Simulation summary

We ran band alignment in G0W0 (on r2SCAN's bands) on the (102) ordered W0.5Mo0.5O3 surface (space group P21) and found that its surface ionisation energy by G0W0 is 9.77 eV and its surface electron affinity by G0W0 at the most stable face is 6.49 eV. We ran band alignment in G0W0 (on r2SCAN's bands) on the (100) SnGaAgS4 surface (space group I-4) and found that its surface ionisation energy by G0W0 is 7.52 eV and its surface electron affinity by G0W0 at the most stable face is 4.71 eV. We ran band alignment in G0W0 (on r2SCAN's bands) on the (10-10) surface of InF3 (space group R-3c) and found that its surface ionisation energy by G0W0 is 13.21 eV and its surface electron affinity by G0W0 at the most stable face is 4.71 eV.